[r2SCAN meta-GGA] Y2RuZn4 [P4/nmm]: PDOS(E_F) of yttrium 4d orbitals per eV per atom of Y = 0.15, PDOS(E_F) of ruthenium 4d orbitals per eV per atom of Ru = 0.24, PDOS(E_F) of zinc 3d orbitals per eV per atom of Zn = 0.003
[RPBE] Pt5Sn2 [P4/mmm], (112) surface: RPBE adsorption energy of CO = -1.71 eV
[r2SCAN meta-GGA] Ti6Zn2CN [Fm-3m, #225]: small-sphere absorption in water over the 400–700 nm range = 14 μm²/μm³, small-sphere absorption in water over the 700–1350 nm range = 3.6 μm²/μm³
[r2SCAN meta-GGA] Fe8Ga [C2/m, #12]: shear modulus of elasticity = 75 GPa, Young's modulus (Y) = 196 GPa